Simulation summary

Calculations on Ca2Pt3AgSn4 in P-4m2 with DFT (r2SCAN) yield a volume of the unit cell (Z = 1) of 227.1 Å³ and a volume per atom of 22.71 Å³.

With DFT (r2SCAN), we obtain for coesite (SiO2) in C2/c a unit-cell volume (48 atoms) of 550.7 Å³.

With DFT (r2SCAN), we obtain for Ag3Zn2SbO6 in R-3c a cell volume V (hexagonal axes) of 939.6 Å³ and a number of formula units Z of 6.

With r²SCAN+rVV10, we obtain for C9H14O4S in P-1 a conventional cell volume of 478.2 Å³ and a number of formula units Z of 2.

With CHGNet 0.3.0 (machine-learned potential), we obtain for Ca3SnSe4 in P4/mmm a volume of the unit cell of 216.3 Å³, a number of atoms in the cell of 8 and a volume per atom of 27.03 Å³.

Calculations on Ni₃(BO₃)₂ (nickel orthoborate) in Pnnm with r²SCAN0 yield a unit cell volume (Z = 2) of 197.1 Å³.

Calculations on ordered Ga₀.₅Al₀.₅Bi in P3m1 with r²SCAN+SOC yield a conventional cell volume of 129.3 Å³ and a number of atoms in the cell of 4.

Calculations on BiIn₂AgI₆ in R3 with vdW-DF3-opt2 yield a unit-cell volume (hexagonal axes) of 1218 Å³, a number of atoms in the cell of 30 and a volume per atom of 40.61 Å³.

With DFT (r2SCAN), we obtain for Sc₃P₂ in Pnma a cell volume (20 atoms) of 378.0 Å³.

With DFT-PBEsol, we obtain for MgGeSi₂P₄ in I4̄ a unit cell volume of 321.3 Å³ and a number of atoms in the cell of 16.

Calculations on Ga₄PdCo₂Ir in R3̄m with DFT (r2SCAN) yield a volume of the conventional unit cell (hexagonal axes, Z = 3) of 316.5 Å³.

With DFT (r2SCAN), we obtain for Rb2InAt6O18 in R-3 a cell volume (hexagonal axes) of 1277 Å³, a number of formula units Z of 3 and a volume per atom of 15.76 Å³.

Calculations on In₂Ni in I4/mcm with DFT-PBEsol yield a cell volume of 217.0 Å³ and a number of atoms in the cell of 12.

Calculations on CrMnCs₂O₄ in I4̄ with DFT-PBE yield a unit cell volume of 304.6 Å³ and a number of formula units Z of 2.

Calculations on Na2ClF in P4/mmm with SevenNet-l3i5 (machine-learned potential) yield a volume of the unit cell (4 atoms) of 76.26 Å³.

Calculations on Mg₄SiSn in P4/mmm with hybrid DFT (HSE06) yield a unit-cell volume of 140.8 Å³ and a number of formula units Z of 1.

With DFT-PBEsol, we obtain for Al₂YLuO₆ in I4̄2m a unit cell volume of 197.7 Å³ and a number of atoms in the cell of 20.

With DFT (r2SCAN), we obtain for Rb₂H₂Cl₃F in Fmm2 a unit-cell volume (32 atoms) of 784.0 Å³ and a volume per atom of 24.50 Å³.

With DFT (LDA), we obtain for CdBeSeTe in P3m1 a volume of the unit cell of 96.34 Å³, a number of formula units Z of 1 and a volume per atom of 24.09 Å³.

Calculations on YFeNiPt3 in P-6m2 with DFT-PBEsol yield a unit cell volume (6 atoms) of 97.19 Å³.

Calculations on monoclinic cobalt monogermanide with DFT (r2SCAN) yield a cell volume of 207.5 Å³, a number of formula units Z of 8 and a volume per atom of 12.97 Å³.

With r²SCAN+rVV10, we obtain for TaFeRuIn in F-43m a unit cell volume (Z = 4) of 245.4 Å³.

Calculations on InGe in I-4m2 with PET-OMat-S (machine-learned potential) yield a unit-cell volume (4 atoms) of 93.82 Å³.

Calculations on InPdV₂Nb₂ in Cmm2 with DFT (r2SCAN) yield a unit-cell volume of 392.5 Å³ and a number of atoms in the cell of 24.

Calculations on 2H-silver indium oxide in P6₃/mmc with DFT-PBE yield a unit cell volume of 125.1 Å³ and a number of formula units Z of 2.

With PBE+D3(BJ), we obtain for Hg₂SeTe in R3m a unit cell volume (hexagonal axes) of 387.3 Å³, a number of formula units Z of 3 and a volume per atom of 32.28 Å³.

Calculations on Ti₃GaO₆ in P1 with r²SCAN+U yield a cell volume (40 atoms) of 487.2 Å³.

Calculations on KCdBi in P4/nmm with DFT-PBEsol yield a unit cell volume (Z = 2) of 197.7 Å³ and a volume per atom of 32.96 Å³.

Calculations on B₄PAsSb₂ in Pmm2 with rev-vdW-DF2 yield a unit cell volume of 123.1 Å³, a number of formula units Z of 1 and a volume per atom of 15.39 Å³.

With MACE-MPA-0+D3(BJ) (machine-learned potential), we obtain for Y2ScInN4 in P2/m a volume of the unit cell of 104.9 Å³ and a number of formula units Z of 1.

With DFT (r2SCAN), we obtain for Ti₂Hf₂N₃ in C2/m a volume of the unit cell (Z = 2) of 167.9 Å³.

With PET-OMAD-S (machine-learned potential), we obtain for SnSi2 in Imma a cell volume (12 atoms) of 288.5 Å³.